DFT results

Ni2PdCu (P4/mmm, #123)
functional: r2SCAN meta-GGA
logarithmic volume derivative of the magnetic moment: 0.94
bulk modulus (K): 191 GPa

CoMnTe6 (R-3, #148)
functional: r2SCAN meta-GGA
logarithmic volume derivative of the magnetic moment: 0.61

La6PdAg2 (Amm2, #38)
functional: r2SCAN meta-GGA
logarithmic volume derivative of the magnetic moment: 5.95

Ti2V3Al3 (Pmmm, #47)
functional: r2SCAN meta-GGA
logarithmic volume derivative of the magnetic moment: 9.64
bulk modulus (K): 115 GPa

AgCr2Te4 (Fd-3m, #227)
functional: r2SCAN+rVV10
logarithmic volume derivative of the magnetic moment: 0.67
bulk modulus (K): 59.3 GPa

Sc12Co6Pd (Im-3, #204)
functional: r2SCAN meta-GGA
logarithmic volume derivative of the magnetic moment: 5.30
bulk modulus (K): 75.4 GPa

Ti6RhAu (Pm-3, #200)
functional: r2SCAN meta-GGA
logarithmic volume derivative of the magnetic moment: 1.82
bulk modulus (K): 150 GPa

Ca3Ni2PdPt6 (R-3m, #166)
functional: r2SCAN meta-GGA
logarithmic volume derivative of the magnetic moment: 2.47
bulk modulus (K): 145 GPa

Y4Co3Ni (Pmm2, #25)
functional: r2SCAN meta-GGA
logarithmic volume derivative of the magnetic moment: 1.38
bulk modulus (K): 68.3 GPa

Sc2CrRh9 (P4/mmm, #123)
functional: r2SCAN meta-GGA
logarithmic volume derivative of the magnetic moment: 1.29
bulk modulus (K): 214 GPa

LaCo2GaN (Cmcm, #63)
functional: r2SCAN meta-GGA
logarithmic volume derivative of the magnetic moment: 1.67
bulk modulus (K): 121 GPa

MgMnSe2 (P-4m2, #115)
functional: r2SCAN+rVV10
logarithmic volume derivative of the magnetic moment: 0.18
bulk modulus (K): 52.6 GPa

ScMnFe4 (F-43m)
functional: r2SCAN meta-GGA
logarithmic volume derivative of the magnetic moment: 0.76
bulk modulus (K): 111 GPa

V4Ru5Zn (P4/mmm, #123)
functional: r2SCAN meta-GGA
logarithmic volume derivative of the magnetic moment: 5.31
bulk modulus (K): 243 GPa

Ti2CrCoPt2Al2 (P-4m2, #115)
functional: r2SCAN meta-GGA
logarithmic volume derivative of the magnetic moment: 2.28
bulk modulus (K): 186 GPa

NbFe6Al6 (Immm, #71)
functional: r2SCAN meta-GGA
logarithmic volume derivative of the magnetic moment: 2.48

EuHg2 (P6/mmm, #191)
functional: r2SCAN meta-GGA
logarithmic volume derivative of the magnetic moment: 0.06
bulk modulus (K): 37.8 GPa

CoPd3Ge4 (Pm, #6)
functional: r2SCAN meta-GGA
logarithmic volume derivative of the magnetic moment: 5.88
bulk modulus (K): 131 GPa

Nb5Fe (P4/mmm, #123)
functional: r2SCAN meta-GGA
logarithmic volume derivative of the magnetic moment: 2.58
bulk modulus (K): 168 GPa

CrFe (Cmme, #67)
functional: r2SCAN meta-GGA
logarithmic volume derivative of the magnetic moment: 1.18
bulk modulus (K): 216 GPa

Sc6CoSn2 (P-62m, #189)
functional: r2SCAN meta-GGA
logarithmic volume derivative of the magnetic moment: 0.79
bulk modulus (K): 76.1 GPa

Sr2CrPd3As4 (P-4m2, #115)
functional: r2SCAN meta-GGA
logarithmic volume derivative of the magnetic moment: 0.61
bulk modulus (K): 86.8 GPa

CaFeIrGe2 (I-4m2, #119)
functional: r2SCAN meta-GGA
logarithmic volume derivative of the magnetic moment: 0.64
bulk modulus (K): 108 GPa

Ni12CuGe3 (P4/mmm, #123)
functional: r2SCAN meta-GGA
logarithmic volume derivative of the magnetic moment: 1.50
bulk modulus (K): 210 GPa